1. Ti₂NiMgO₆ in R3: r²SCAN+U mean Ni spin magnetic moment including the spin polarization it induces 2 μB
2. GdFe3(BO3)4 in R32: r²SCAN+U mean Gd spin magnetic moment including the spin polarization it induces 7 μB, mean Fe spin magnetic moment including the spin polarization it induces 5 μB
3. CrBeNd₃S₇ in P6₃: DFT (r2SCAN) mean Cr spin magnetic moment including the spin polarization it induces 2.88 μB
4. spinel Co₂GeO₄: r²SCAN+U mean Co spin magnetic moment including the spin polarization it induces 3 μB
5. V₄CsSe₈O₂₄Cl in I4: r²SCAN+U mean V spin magnetic moment including the spin polarization it induces 1 μB
6. Ba2IrO4 in I4/mmm: DFT (r2SCAN) mean Ir spin magnetic moment including the spin polarization it induces 0.83 μB
7. CrCs₂Cl₂F₄ in I4/mmm: r²SCAN+U+rVV10 mean Cr spin magnetic moment including the spin polarization it induces 2 μB
8. trirutile-type Fe₂LiF₆: r²SCAN+U mean Fe spin magnetic moment including the spin polarization it induces 4.5 μB
9. CoHoCsSe₃ in Cmcm: DFT (r2SCAN) mean Co spin magnetic moment including the spin polarization it induces 2.85 μB
10. GaCu₂ErSr₂O₇ in Ima2: DFT (r2SCAN) mean Cu spin magnetic moment including the spin polarization it induces 0.63 μB
11. IrLaSr₂O₆ in R-3: DFT (r2SCAN) mean Ir spin magnetic moment including the spin polarization it induces 1.98 μB
12. RhSr₂F₈ in C2/m: DFT (r2SCAN) mean Rh spin magnetic moment including the spin polarization it induces 1 μB
13. VSb₂ in I4/mcm: DFT (r2SCAN) (remark: The state that began with all its spins parallel has moments of quite other sizes, and lies 68 meV per spin above this order in r2SCAN, which is far less than in the model. So its spins don't follow the model, and none of these values can be relied on) mean V spin magnetic moment including the spin polarization it induces 1.91 μB
14. RhNiSr₂ in Amm2: DFT (r2SCAN) mean Ni spin magnetic moment including the spin polarization it induces 0.36 μB, mean Rh spin magnetic moment including the spin polarization it induces 0.17 μB
15. VMoCr2 in F-43m: DFT (r2SCAN) mean V spin magnetic moment including the spin polarization it induces 0.95 μB
16. FeLaSi in P4/nmm: DFT (r2SCAN) mean Fe spin magnetic moment including the spin polarization it induces 1.86 μB
17. Sr2HfRuO6 in Fm-3m: DFT (r2SCAN) mean Ru spin magnetic moment including the spin polarization it induces 1.99 μB
18. PbCo(SeO3)2 in Pna21: r²SCAN+U mean Co spin magnetic moment including the spin polarization it induces 3 μB
19. NiMnSrP₂ in I-4m2: DFT (r2SCAN) mean Mn spin magnetic moment including the spin polarization it induces 2.99 μB
20. Co₂ScYGe₂ in P-3m1: DFT (r2SCAN) mean Co spin magnetic moment including the spin polarization it induces 1.06 μB
21. MnLaO₄ in P2₁/c: r²SCAN+U mean Mn spin magnetic moment including the spin polarization it induces 2 μB
22. Mn₂NiAg₂S₆ in C2/m: DFT (r2SCAN) mean Ni spin magnetic moment including the spin polarization it induces 1.72 μB, mean Mn spin magnetic moment including the spin polarization it induces 2.99 μB
23. CrRbP₂Se₄S₃ in C2: r²SCAN+rVV10 mean Cr spin magnetic moment including the spin polarization it induces 3 μB
24. AgKFr₂F₆ in Fm-3m: DFT (r2SCAN) mean Ag spin magnetic moment including the spin polarization it induces 2 μB